Calculated properties

Ba2Au4Ga3Sb (space group C222), potassium replacing barium, 1-in-6 replacement / DFT (PBEsol) / substitution energy E_sub 1.52 eV
strontium hydroxide fluoride (space group Pmn2_1) / HSE06 hybrid DFT / calculated bandgap 6.45 eV
aluminium (space group I4/mmm) / r2SCAN meta-GGA / reflectance at 450 nm 94 % / reflectance at 550 nm 94 % / reflectance at 633 nm 94 % / reflectance at 650 nm 94 %
CuPt2S4 (space group P2/m) / r2SCAN meta-GGA / mean atoms-in-molecules (AIM) charge on Cu 0.58 e / mean atoms-in-molecules (AIM) charge on Pt 0.49 e / mean atoms-in-molecules (AIM) charge on S -0.39 e
C22H16F6N4O8S2U (space group P-1) / r2SCAN+rVV10 / average Bader volume of N 13.2 Å³ / average Bader volume of H 6.1 Å³ / average Bader volume of U 15.2 Å³ / average Bader volume of C 9.6 Å³ / average Bader volume of O 17.0 Å³ / average Bader volume of S 4.8 Å³
Ba2HoSbO6(100) surface (space group Fm-3m) / HSE06, as a correction to r2SCAN+rVV10 (remark: 4f levels left out) / surface ionisation energy calculated with HSE06 5.70 eV / surface EA (HSE06) -0.03 eV
C10H4I2O3 (space group P-1) / r2SCAN+rVV10 / incompressibility 14 GPa
InAl2P2Sb (space group P3m1) / PET-OMAD-S (machine-learned potential) / incompressibility 64 GPa
Zr2CuAl8 (space group P4/mmm) / r2SCAN meta-GGA / worst-axis ρ_0λ 17.1 ×10⁻¹⁶ Ω m²
La2MnCuAs2O2 (space group P-4m2) / r2SCAN meta-GGA (remark: without LO-TO splitting) / highest optical phonon frequency at Γ 423 1/cm
Sn3Te2S2 (space group C2/m) / r2SCAN+rVV10 / second-order elastic constant C46 3.1 GPa
KLaO2(0001)/tantalum pentoxide (110) interface / r2SCAN+rVV10 with HSE06 band edges / band offset VBM(film) − VBM(substrate) 0.25 eV / band offset CBM(film) − CBM(substrate) 0.69 eV